Within hybrid DFT (HSE06), KCaInCl₆ (space group P3̄1c) is found to have a computed band gap of 5.4 eV.